## CrI₈Li₅ [#65]
r2SCAN+U+rVV10 results
nearest-neighbour bond length d(Cr–I): 2.77 Å
nearest-neighbour bond length d(Li–I): 2.88 Å

## O₂₉Ta₁₂ [#12]
DFT-r2SCAN results
nearest-neighbour bond length d(Ta–O): 1.77 Å

## Ni₃PdSi₄ [#11]
DFT-r2SCAN results
nearest-neighbour bond length d(Ni–Si): 2.26 Å
nearest-neighbour bond length d(Pd–Si): 2.38 Å

## Br₈Fe₂Ir [#8]
r2SCAN+U+rVV10 results
nearest-neighbour bond length d(Fe–Br): 2.30 Å
nearest-neighbour bond length d(Ir–Br): 2.48 Å